{"formula": "Ti8C2N3", "sg": "C2/m", "xc": "r2SCAN meta-GGA", "unit-cell volume [Å³]": 308.1, "number of atoms in the cell": 26}